Calculated properties

* Rb2KBi (space group P63/mmc), temperature: 600: self-consistent phonons (a learned potential corrected by r²SCAN+rVV10, on DFT's structure as the potential relaxed it when warm) lowest static phonon frequency in the supercell at 600 K (SCPH, r2SCAN-corrected potential) 12 cm^-1, lowest cell-doubling ω_static (SCPH, 600 K, r2SCAN-corrected MLP) 15 cm^-1, static frequency of the lowest Γ-point optical phonon at 600 K from SCPH with an r2SCAN-corrected potential 25 cm^-1, lattice anharmonicity σ at 600 K calculated by SCPH with an r2SCAN+rVV10-corrected machine-learning force field 0.45, SCPH lattice vibrational free energy at 600 K (r2SCAN-corrected machine-learned force field) -306.4 meV per atom, vibrational entropy at 600 K by SCPH in a potential corrected to r2SCAN 296.8 J/(mol K)